Calculated properties

compound  space group  system  theory  result
Sc3VO7  C2221  -  DFT-r2SCAN  refractive index for polarisation parallel to the a-axis 2.371; nb 2.436; refractive index for polarisation parallel to the c-axis 2.420
NiAs-type AuSn  -  -  DFT-HSE06  frequency of the lowest Γ-point optical mode (negative values denote imaginary frequencies) 52.23 cm⁻¹
BaMgAu2Zn  I-4m2  (100) surface, 4.3 Å film  DFT-PBEsol  D(E) averaged from about 0.2 eV below to about 0.2 eV above EF 0.442 states/eV per atom
C4Se6  P21/c  -  rVV10  V/N 22.2 A^3/atom
Y2Cu2O5  Pna21  -  DFT-r2SCAN  K0 130 GPa
C18H30Ni2O24Zn  C2  -  DFT-HSE06  maximum magnitude of the atomic-sphere moment μ(Ni) 1.74 Bohr magnetons
AgAu5Ga  P4/mmm  -  DFT-r2SCAN  magnetic moment per atom 0.00 μ_B/atom
C26H24Br2CoN4O8  P-1  -  r²SCAN+rVV10  electron m* at 3° relative to the a axis 3.1 mₑ; effective electron mass at 10° to the b* axis 25 mₑ
UPd6Cu  P4/mmm  -  r²SCAN, with independent particles  extinction coefficient k of the film at 193 nm 2.04; index of refraction of the film at 193 nm 1.22
Tl4V2O7  P-3m1  -  DFT-HSE06  calculated band gap 3.25 eV
CaAgCl4  I41md  -  r²SCAN+rVV10  hull distance 43 meV per atom; crystal binding energy relative to isolated atoms 3.42 eV atom⁻¹; crystallographic density Dx 3.06 g cm⁻³
Sc6MnSn2  P-62m  -  DFT-r2SCAN  Re εr at 633 nm wavelength 3.3; imaginary part of the dielectric constant at a wavelength of 633 nm 13
SrY3Al8  P3m1  -  DFT-r2SCAN  Re εr at 633 nm wavelength 1.7; imaginary part of the dielectric constant at a wavelength of 633 nm 25
LiPb2BrCl4  C2/m  -  r²SCAN+rVV10  barycentre of the filled part of the Cl 3p band referenced to the valence band edge Ev -2.14 eV
CsMnInBr4  P21/m  -  r²SCAN+U+rVV10  average electron effective mass 0.91 mₑ
CuMgScSe3  P21/m  -  DFT-r2SCAN  Pugh ratio (K/G) 3.92; speed of longitudinal sound waves 4.06 km s⁻¹; sound velocity vT (shear mode) 1.77 km s⁻¹; average acoustic velocity 2.00 km s⁻¹; Debye temperature TD 218 K; glass limit of κ_lat 0.57 W/m·K